Simulation summary

compound; space group; functional; result
monoclinic Hf4NbC4N; Cm, no. 8; PBEsol; "unit-cell volume (20 atoms) 236.2 Å³; volume per atom 11.81 Å³"
Ti3B2O; Immm; r²SCAN+D3(BJ)-ATM; "unit-cell volume 127.8 Å³; number of formula units Z 2"
In3Ga; Pm-3m; PBEsol; "unit-cell volume 94.60 Å³; number of formula units Z 1"
cubic RhIn2; Fm-3m, no. 225; r2SCAN; unit-cell volume (12 atoms) 252.5 Å³
Li6Zn5Si2; R3m; r²SCAN+rVV10; "unit-cell volume (hexagonal axes, Z = 3) 524.5 Å³; volume per atom 13.45 Å³"
monoclinic Mg2CdZnSe4; Cm, no. 8; PBEsol; "unit-cell volume 410.3 Å³; number of formula units Z 2"
Cs3KNa4Se4; P-43m; PBEsol+D3; "unit-cell volume 438.4 Å³; number of atoms in the cell 12"
rhombohedral Cr2Te3; R-3, no. 148; PBE; "unit-cell volume (hexagonal axes) 759.3 Å³; number of atoms in the cell 30; volume per atom 25.31 Å³"
La3Y2LuSb3Bi3; Cm; PET-OMAD-S (machine-learned potential); "unit-cell volume 769.0 Å³; number of atoms in the cell 24"
monoclinic Se2S; C2, no. 5; r2SCAN; "unit-cell volume 171.7 Å³; number of formula units Z 2"
tetragonal Ti7Mo; P4/mmm, no. 123; PBEsol; unit-cell volume (Z = 1) 129.9 Å³
trigonal ScGe2SbS5; P3m1, no. 156; LDA; unit-cell volume (9 atoms) 180.1 Å³